formula  space group  system  functional  result
HfPdAs  P-62m, no. 189  -  r2SCAN  interband ε2 (3 eV) 15; interband ε2 (5 eV) 10
SbSeO  I4/mmm  -  LDA  formation energy -0.9 eV/atom
SbO2  Pna21  holes  r2SCAN + spin-orbit coupling  Seebeck coefficient at 600 K (doping 1e+18 per cm³) 745 μV/K; Seebeck coefficient at 600 K (doping 1e+19 per cm³) 547 μV/K; Seebeck coefficient at 600 K (doping 1e+20 per cm³) 350 μV/K; Seebeck coefficient at 600 K (doping 1e+21 per cm³) 164 μV/K
Sr2NiCuSb2  P-6m2, no. 187  -  r2SCAN  electron phonon coupling lambda 0.20; three lowest branches share of lambda 21 %; superconducting temperature 0.00 K; superconducting temperature anisotropic 0.00 K; Sommerfeld coefficient with phonon enhancement 7.4 mJ/(K² mol of formula units); states of both spins at Fermi level 0.43 per eV per atom
Ti4RhIr  C2/m  193Ir Mössbauer spectrum  r2SCAN  isomer shift against Ir metal (Ir) 1.55 mm/s
RaMn2P2  I4/mmm, no. 139  -  r2SCAN shifted to the HSE06 gap  refractive index at long wavelengths 3.22; electronic permittivity 10.4; refractive index at 589 nm 3.72; birefringence at long wavelengths 0.191; birefringence at 589 nm 0.030; onset of direct absorption at 1 per μm 1.31 eV
Ti2B2O7  C2/m, no. 12  -  r2SCAN  net magnetic moment 0.0 μB/atom
TlCu2S2  I4/mmm  -  r2SCAN  states at the Fermi level 0.51 per eV per atom